First-principles data

r2SCAN+rVV10 run on Tl3BaCd2Cl3F6 [Cmcm] finished: volume of the unit cell (60 atoms) = 1203 Å³, volume per atom = 20.05 Å³
r2SCAN+rVV10 run on Cs5BiHfO3 [Cmc21, no. 36] finished: volume of the unit cell (Z = 4) = 1466 Å³
r2SCAN run on BiInO2Te [I4mm] finished: volume of the unit cell (Z = 2) = 192.1 Å³
PET-OMat-S (machine-learned potential) run on Ge3SeTe2 [C2/m, no. 12] finished: volume of the unit cell = 614.7 Å³, number of formula units Z = 4
HSE06 run on GaAl4N2As3 [R3m, no. 160] finished: volume of the unit cell (hexagonal axes) = 523.8 Å³, number of formula units Z = 3
r2SCAN run on Hf5Au3 [P4/mmm] finished: volume of the unit cell = 160.5 Å³, number of atoms in the cell = 8
r2SCAN run on Hf7Ti2Bi6 [P-3c1, no. 165] finished: volume of the unit cell = 784.8 Å³, number of formula units Z = 2
PBEsol run on Hf2VCN2 [I4mm] (remark: not the ground state) finished: volume of the unit cell = 129.8 Å³, number of atoms in the cell = 12